DFT results

Boltzmann equation in PET-MAD, on a structure that the potential relaxed and DFT didn't predicts that monoclinic Cu2AgNaO4 (C2/m) (temperature: 300) has a mean lattice thermal conductivity κL at 300 K (BTE, machine learning potential) of 10.75 W/(m·K), a lattice contribution to the thermal conductivity at 300 K, maximum over all directions (Boltzmann transport, machine-learnt potential) of 26.49 W/(m·K), a LTC in the most thermally resistive direction at 300 K from the phonon Boltzmann equation with MLIP force constants of 2.61 W/(m·K), a max/min LTC anisotropy at 300 K (MLIP-BTE) of 10.16, a direction-averaged LTC in the isotopically pure limit at 300 K (MLP-based phonon BTE) of 10.83 W/(m·K) and an average phonon broadening relative to mode frequency at 300 K from the BTE with a machine-learning force field of 2.16 %.